Calculated properties

Calculations on chromium(III) iodide in C2/m (600 K) with r2SCAN+U+rVV10 yield a lattice thermal conductivity κ_L in the a direction of 1.6 W/m·K, a κ_lat (b axis) of 1.5 W/m·K and a κ_lat (c axis) of 0.47 W/m·K.
Calculations on Ga₂NiTeO₆ in C2/c with r2SCAN+U yield a mean combined spin moment of each Ni atom and the polarization it induces of 2 μB.
Calculations on MnP4O11 in P21/c with r2SCAN+U shifted to the HSE06 gap yield a refractive index n (λ → ∞) of 1.56, an ε_∞ of 2.43, a refractive index at 589 nm of 1.57, a birefringence in the long-wavelength limit of 0.036, a birefringence at a wavelength of 589 nm of 0.037 and an Abbe value of 73.
With MS1, we obtain for NiPdSb in F4̄3m (in the AuNiSb lattice) a net magnetic moment μ of 0.0 μB/atom.
With r²SCAN, we obtain for NiSrIO₆ in C2 a mean-field ordering temperature of 9.8 K, a Curie–Weiss temperature of 9.8 K, an energy width of the spin-wave spectrum of 9.6 meV, a spin-wave stiffness of 6.5 meV Å² and an exchange stiffness constant of 0.02 pJ/m.
With GGA-PBEsol, we obtain for a substitutional copper impurity at the gold site in AuMn₂S₄ in Fd3̄m (1 of 4 replaced) an electronic density of states near the Fermi level (within about 0.4 eV) of 0.526 states/eV per atom, a spin polarization ratio near the Fermi energy of -60.97 %, a net spin magnetic moment per cell of 19.82 μB and a maximum spin magnetic moment on a single atom of 2.372 μB.
With r²SCAN, we obtain for Pt₃Ca₂Sb in R3̄m a theoretical band gap including spin-orbit coupling of 0.00 eV.
With r2SCAN+DMFT at 600 K with a fixed double counting, we obtain for RhNi₂Y₆ in Immm (double counting: fixed, bands: r2scan, kelvin: 600) a minimum of the magnetic-ion character at the VBM and at the CBM (DMFT, 0 if gapless or if the gap is set by a wide band) of 0.00 %.